First-principles data

Co3NiO8 in No. 166
functional: r2SCAN+U+rVV10
net moment μ_net of the free-standing layer: 1 μB per formula unit
layer thickness z_max − z_min from atomic coordinates: 1.87 angstrom
lattice strain on going from bulk to free-standing monolayer: -0.2 %
layer-to-layer distance in the crystal: 4.37 angstrom
shortest interlayer contact: 2.97 angstrom